Computed values

At the HSE level, orthorhombic CaO2 (calcium dioxide) [Cmcm] ((001)-plane biaxial strain: -3%) shows a maximum distance from Ca to its first-shell neighbors of 2.445 angstrom and an out-of-plane strain normal to (001) of 1.453 %.